First-principles data

B$_{2}$BiSe$_{6}$ [#2] by r2SCAN+rVV10 => magnetic moment 0.00 Bohr magnetons per atom
C$_{3}$Cr$_{4}$Ge$_{3}$Sc$_{2}$ [#15] by r2SCAN => magnetic moment 0.00 Bohr magnetons per atom
Ru$_{2}$SbTaTeZr [#115] by r2SCAN => magnetic moment 0.00 Bohr magnetons per atom
Ge$_{2}$LaMnNb [#119], (100) facet, 8.1 Å slab by rev-vdW-DF2 => magnetic moment 0.37 Bohr magnetons per atom
AsSbSe$_{4}$ [#14] by r2SCAN+rVV10 => magnetic moment 0.00 Bohr magnetons per atom
NaSc18S21 [P-62m] by r2SCAN+rVV10 => magnetic moment 0.00 Bohr magnetons per atom
Ca7Ir16NbO48 [C2/m] by r2SCAN (remark: the magnetic order is undecided) => magnetic moment 0.01 Bohr magnetons per atom
Fe$_{9}$LaTi$_{2}$ [#166] by r2SCAN => magnetic moment 1.50 Bohr magnetons per atom